Simulation summary

We ran HSE06+SOC on electrons in La2Si4CN6 in Pnma and found that its highest power factor over relaxation time (300 K) is 6.5 ×10¹⁰ W/(m K² s), its highest power factor over relaxation time (600 K) is 16 ×10¹⁰ W/(m K² s) and its highest power factor over relaxation time (900 K) is 23 ×10¹⁰ W/(m K² s).

We ran HSE06+SOC on positive charge carriers (holes) in ordered Cd0.2Zn0.8Te in P3m1 and found that its highest power factor over relaxation time (with a coefficient of at least 100 microvolt per K, 300 K) is 1.4 ×10¹⁰ W/(m K² s), its highest power factor over relaxation time (with a coefficient of at least 100 microvolt per K, 600 K) is 4.0 ×10¹⁰ W/(m K² s) and its highest power factor over relaxation time (with a coefficient of at least 100 microvolt per K, 900 K) is 13 ×10¹⁰ W/(m K² s).

When positive charge carriers (holes) in AgCuHgSiSe4 in I-4 is calculated with r2SCAN+SOC (remark: The undoped crystal's own electrons and holes change the coefficient by 10 μV/K or more up to 10¹⁸ per cm³ at 300 K, up to 10¹⁹ at 600 K and up to 10²⁰ at 900 K, and the second set's often at heavier doping and lower temperature too. Those values, of which some even have their sign reversed, hang on the gap, and on giving electrons and holes the same relaxation time. r2SCAN usually makes a gap too narrow. HSE06 gives these bands a gap of 0.80 eV), the highest power factor over relaxation time (with a coefficient of at least 100 microvolt per K, 300 K) is 24 ×10¹⁰ W/(m K² s).

We ran r2SCAN+SOC on positive charge carriers (holes) in Pr2BiN in P4/nmm (remark: The undoped crystal's own electrons and holes change the coefficient by 10 μV/K or more up to 10²⁰ per cm³ at 300 K, up to 10²¹ at 600 K and up to 10²¹ at 900 K, and the second set's often at heavier doping and lower temperature too. Those values, of which some even have their sign reversed, hang on the overlap, and on giving electrons and holes the same relaxation time. r2SCAN can close a real gap. In the DFT code and without spin-orbit coupling, HSE06 gives these bands no gap) and found that its highest power factor over relaxation time (300 K) is 3.0 ×10¹⁰ W/(m K² s), its highest power factor over relaxation time (600 K) is 11 ×10¹⁰ W/(m K² s) and its highest power factor over relaxation time (900 K) is 21 ×10¹⁰ W/(m K² s).

When electrons in In2S3 in R-3c is calculated with HSE06+SOC, the highest power factor over relaxation time (300 K) is 1.3 ×10¹⁰ W/(m K² s), the highest power factor over relaxation time (600 K) is 3.6 ×10¹⁰ W/(m K² s) and the highest power factor over relaxation time (900 K) is 6.5 ×10¹⁰ W/(m K² s).

We ran HSE06+SOC on n-type carriers in PbUO4 in Pbcm and found that its highest power factor over relaxation time (300 K) is 7.0 ×10¹⁰ W/(m K² s), its highest power factor over relaxation time (600 K) is 8.5 ×10¹⁰ W/(m K² s) and its highest power factor over relaxation time (900 K) is 8.0 ×10¹⁰ W/(m K² s).

We ran HSE06+SOC on n-type carriers in WCoB in Pnma and found that its highest power factor over relaxation time (300 K) is 0.79 ×10¹⁰ W/(m K² s), its highest power factor over relaxation time (600 K) is 2.2 ×10¹⁰ W/(m K² s) and its highest power factor over relaxation time (900 K) is 2.6 ×10¹⁰ W/(m K² s).

We ran HSE06+SOC on positive charge carriers (holes) in MgGe2O5 in C2/c and found that its highest power factor over relaxation time (300 K) is 15 ×10¹⁰ W/(m K² s), its highest power factor over relaxation time (600 K) is 29 ×10¹⁰ W/(m K² s) and its highest power factor over relaxation time (900 K) is 33 ×10¹⁰ W/(m K² s).